When negative charge carriers (e⁻) in TaAs2 (tantalum diarsenide) (#12) is calculated with r2SCAN with spin–orbit coupling (remark: The undoped crystal's own electrons and holes change the coefficient by 10 μV/K or more up to 10²⁰ per cm³ at 300 K, up to 10²⁰ at 600 K and up to 10²⁰ at 900 K, and the second set's often at heavier doping and lower temperature too. Those values, of which some even have their sign reversed, hang on the overlap, and on giving electrons and holes the same relaxation time. r2SCAN can close a real gap. HSE06 gives these bands no gap), the thermoelectric power at room temperature and a carrier density of 1e+18 cm⁻³ is 1 μV/K, the thermoelectric power at room temperature and a carrier density of 1e+19 cm⁻³ is -1 μV/K, the thermoelectric power at room temperature and a carrier density of 1e+20 cm⁻³ is -21 μV/K and the thermoelectric power at room temperature and a carrier density of 1e+21 cm⁻³ is -27 μV/K.

When hole transport in SrLaTa2O3N3 (#1) is calculated with HSE06 with spin–orbit coupling, the thermoelectric power at room temperature and a carrier density of 1e+18 cm⁻³ is 616 μV/K, the thermoelectric power at room temperature and a carrier density of 1e+19 cm⁻³ is 418 μV/K, the thermoelectric power at room temperature and a carrier density of 1e+20 cm⁻³ is 224 μV/K and the thermoelectric power at room temperature and a carrier density of 1e+21 cm⁻³ is 67 μV/K.